Crystal  Space group  Theory  Cell volume per atom [A^3/atom]
Hg4S2SeTe  R3m  HSE06  29.1